| Crystal | Symmetry | Theory | Result | expt. |
|---|---|---|---|---|
| ZrTi2Cu | P4/mmm | r2SCAN meta-GGA | E_above_hull 89 meV per atom; cohesive energy E_c 4.74 eV atom⁻¹; total DOS at the Fermi energy 0.85 per eV per atom; γ_band 8.00 mJ/(mol K²); D_calc 6.05 g/cc | - |
| HfRhAl | Pnma | r2SCAN meta-GGA | E_above_hull 50 meV per atom; cohesive energy E_c 5.99 eV atom⁻¹; total DOS at the Fermi energy 0.37 per eV per atom; γ_band 2.58 mJ/(mol K²); D_calc 10.15 g/cc; ΔH_f (incl. SOC) -0.864 eV atom⁻¹ | - |
| Ho2Ni2In | Cmmm | r2SCAN meta-GGA | E_above_hull 0.0 meV per atom; total DOS at the Fermi energy 0.50 per eV per atom; γ_band 5.90 mJ/(mol K²); D_calc 9.43 g/cc | - |
| TiRh7 | Fm-3m | r2SCAN meta-GGA | E_above_hull 0.0 meV per atom; cohesive energy E_c 5.70 eV atom⁻¹; total DOS at the Fermi energy 0.79 per eV per atom; γ_band 14.88 mJ/(mol K²); D_calc 11.54 g/cc | - |
| nickel boride Ni2B | Fm-3m | r2SCAN meta-GGA | E_above_hull 38 meV per atom; cohesive energy E_c 5.42 eV atom⁻¹; total DOS at the Fermi energy 0.40 per eV per atom; γ_band 2.82 mJ/(mol K²); D_calc 7.62 g/cc | Ni2B (I4/mcm): density = 7.9 g/cm³ (298 K) |
| lithium copper plutonium oxide LiCuPu2O8 | Cmmm | r2SCAN+U | E_above_hull 155 meV per atom; total DOS at the Fermi energy 0.03 per eV per atom; γ_band 1.0 mJ/(mol K²); D_calc 7.96 g/cc; D(E_F) with spin-orbit interaction 0.04 per eV per atom | - |
| barium copper magnesium selenide BaCuMgSe3 | Cmcm | r2SCAN meta-GGA | E_above_hull 71 meV per atom; cohesive energy E_c 3.83 eV atom⁻¹; total DOS at the Fermi energy 0.66 per eV per atom; γ_band 9.42 mJ/(mol K²); D_calc 5.27 g/cc | - |
| La-Fe-Al compound LaFe4Al | Cmmm | r2SCAN meta-GGA | E_above_hull 120 meV per atom; cohesive energy E_c 4.40 eV atom⁻¹; total DOS at the Fermi energy 0.61 per eV per atom; γ_band 8.58 mJ/(mol K²); D_calc 6.58 g/cc | - |
| scandium bismuth telluride Sc5Bi4Te | I4/m | r2SCAN+rVV10 | E_above_hull 8 meV per atom; cohesive energy E_c 4.34 eV atom⁻¹; total DOS at the Fermi energy 0.29 per eV per atom; γ_band 6.8 mJ/(mol K²); D_calc 7.46 g/cc; ΔH_f (incl. SOC) -0.944 eV atom⁻¹ | - |
| Zr2TiNb | Fm-3m | r2SCAN meta-GGA | E_above_hull 78 meV per atom; cohesive energy E_c 5.55 eV atom⁻¹; total DOS at the Fermi energy 1.04 per eV per atom; γ_band 9.76 mJ/(mol K²); D_calc 6.43 g/cc | - |
| Pd-Cu-Al compound Pd9CuAl2 | P4/mmm | r2SCAN meta-GGA | E_above_hull 63 meV per atom; cohesive energy E_c 4.42 eV atom⁻¹; total DOS at the Fermi energy 0.90 per eV per atom; γ_band 25.6 mJ/(mol K²); D_calc 10.34 g/cc | - |
| Ti-Fe-Co compound TiFeCo2 | Fm-3m | r2SCAN meta-GGA | E_above_hull 7 meV per atom; cohesive energy E_c 5.01 eV atom⁻¹; total DOS at the Fermi energy 0.46 per eV per atom; γ_band 4.36 mJ/(mol K²); D_calc 7.46 g/cc | - |
| Y5Ga2Bi | I4/mcm | r2SCAN meta-GGA | E_above_hull 5 meV per atom; cohesive energy E_c 4.28 eV atom⁻¹; total DOS at the Fermi energy 0.71 per eV per atom; γ_band 13.44 mJ/(mol K²); D_calc 6.07 g/cc; ΔH_f (incl. SOC) -0.698 eV atom⁻¹ | - |
| strontium plutonium zirconium nitride Sr2PuZrN4 | P2/m | r2SCAN meta-GGA | E_above_hull 19 meV per atom; cohesive energy E_c 5.39 eV atom⁻¹; total DOS at the Fermi energy 0.01 per eV per atom; γ_band 0.16 mJ/(mol K²); D_calc 7.58 g/cc; ΔH_f (incl. SOC) -1.450 eV atom⁻¹ | - |
| Mn3OF5 | Cmmm | r2SCAN+U | E_above_hull 27 meV per atom; total DOS at the Fermi energy 0.06 per eV per atom; γ_band 1.17 mJ/(mol K²); D_calc 4.11 g/cc | - |
| Mn-Rh-In compound MnRh3In2 | P-3m1 | r2SCAN meta-GGA | E_above_hull 0.0 meV per atom; cohesive energy E_c 4.60 eV atom⁻¹; total DOS at the Fermi energy 0.22 per eV per atom; γ_band 3.06 mJ/(mol K²); D_calc 10.47 g/cc | - |
| barium yttrium niobium oxide Ba3YNb2O9 | P-3m1 | r2SCAN meta-GGA | E_above_hull 13 meV per atom; cohesive energy E_c 6.53 eV atom⁻¹; total DOS at the Fermi energy 0.17 per eV per atom; γ_band 6.1 mJ/(mol K²); D_calc 6.26 g/cc | - |
| europium vanadium oxide Eu2VO4 | C2/m | r2SCAN+U | E_above_hull 0.0 meV per atom; total DOS at the Fermi energy 1.09 per eV per atom; γ_band 18.06 mJ/(mol K²); D_calc 7.70 g/cc | - |
| yttrium cobalt germanide Y2Co5Ge4 | Fmmm | r2SCAN meta-GGA | E_above_hull 139 meV per atom; cohesive energy E_c 4.68 eV atom⁻¹; total DOS at the Fermi energy 0.41 per eV per atom; γ_band 10.7 mJ/(mol K²); D_calc 7.33 g/cc | - |
| GaAl2 | Pnma | r2SCAN meta-GGA | E_above_hull 66 meV per atom; cohesive energy E_c 3.27 eV atom⁻¹; total DOS at the Fermi energy 0.40 per eV per atom; γ_band 2.82 mJ/(mol K²); D_calc 4.21 g/cc | - |
| ordered Cs0.5Na0.5Sb | Pnma | r2SCAN+rVV10 | E_above_hull 43 meV per atom; cohesive energy E_c 2.36 eV atom⁻¹; total DOS at the Fermi energy 0.17 per eV per atom; γ_band 0.78 mJ/(mol K²); D_calc 4.39 g/cc; ΔH_f (incl. SOC) -0.489 eV atom⁻¹ | - |
| Y-Rh-Au-Al compound Y2RhAu3Al4 | P-4m2 | r2SCAN meta-GGA | E_above_hull 65 meV per atom; cohesive energy E_c 4.66 eV atom⁻¹; total DOS at the Fermi energy 0.53 per eV per atom; γ_band 12.5 mJ/(mol K²); D_calc 8.61 g/cc; ΔH_f (incl. SOC) -0.860 eV atom⁻¹ | - |
| Hf-Co-In compound HfCoIn | P-62m | r2SCAN meta-GGA | E_above_hull 81 meV per atom; cohesive energy E_c 4.75 eV atom⁻¹; total DOS at the Fermi energy 0.69 per eV per atom; γ_band 4.92 mJ/(mol K²); D_calc 11.28 g/cc; ΔH_f (incl. SOC) -0.257 eV atom⁻¹ | - |
| scandium nickel silicide Sc4NiSi8 | Pmm2 | r2SCAN meta-GGA | E_above_hull 69 meV per atom; cohesive energy E_c 5.05 eV atom⁻¹; total DOS at the Fermi energy 0.27 per eV per atom; γ_band 8.2 mJ/(mol K²); D_calc 3.64 g/cc | - |
| Fe-Ag-Zn compound FeAgZn6 | P4/mmm | r2SCAN meta-GGA | E_above_hull 36 meV per atom; cohesive energy E_c 2.04 eV atom⁻¹; total DOS at the Fermi energy 0.35 per eV per atom; γ_band 6.56 mJ/(mol K²); D_calc 8.26 g/cc | - |
| Zn4Al3 | P-1 | r2SCAN meta-GGA | E_above_hull 42 meV per atom; cohesive energy E_c 2.34 eV atom⁻¹; total DOS at the Fermi energy 0.28 per eV per atom; γ_band 4.62 mJ/(mol K²); D_calc 5.34 g/cc | - |
| Ag-In-Sn compound Ag2In4Sn | Cm | r2SCAN meta-GGA | E_above_hull 119 meV per atom; cohesive energy E_c 2.59 eV atom⁻¹; total DOS at the Fermi energy 0.41 per eV per atom; γ_band 6.72 mJ/(mol K²); D_calc 7.49 g/cc; ΔH_f (incl. SOC) 0.062 eV atom⁻¹ | - |
| MgAg6Zn | P-6m2 | r2SCAN meta-GGA | E_above_hull 17 meV per atom; cohesive energy E_c 2.61 eV atom⁻¹; total DOS at the Fermi energy 0.23 per eV per atom; γ_band 4.32 mJ/(mol K²); D_calc 9.03 g/cc | - |
| La-Y-In compound LaY5In3 | P63/mcm | r2SCAN meta-GGA | E_above_hull 10 meV per atom; cohesive energy E_c 4.01 eV atom⁻¹; total DOS at the Fermi energy 0.77 per eV per atom; γ_band 16.29 mJ/(mol K²); D_calc 5.90 g/cc | - |
| Au-Zn-Ga compound AuZn2Ga | P21/m | r2SCAN meta-GGA | E_above_hull 80 meV per atom; cohesive energy E_c 2.40 eV atom⁻¹; total DOS at the Fermi energy 0.25 per eV per atom; γ_band 2.32 mJ/(mol K²); D_calc 9.93 g/cc; ΔH_f (incl. SOC) -0.107 eV atom⁻¹ | - |
| Nb-V-Ir compound NbV2Ir | Ama2 | r2SCAN meta-GGA | E_above_hull 55 meV per atom; cohesive energy E_c 6.21 eV atom⁻¹; total DOS at the Fermi energy 0.52 per eV per atom; γ_band 4.96 mJ/(mol K²); D_calc 10.91 g/cc; ΔH_f (incl. SOC) -0.493 eV atom⁻¹ | - |
| Ca5PdZn4 | P4/mmm | r2SCAN meta-GGA | E_above_hull 50 meV per atom; cohesive energy E_c 2.35 eV atom⁻¹; total DOS at the Fermi energy 0.50 per eV per atom; γ_band 11.8 mJ/(mol K²); D_calc 3.98 g/cc | - |